Calculated properties

ordered Mg₀.₂Zn₀.₈Te [I-4m2, No. 119]
functional: r²SCAN+rVV10
max. principal κ_L (300 K, BTE, r2SCAN): 13.62 W m⁻¹ K⁻¹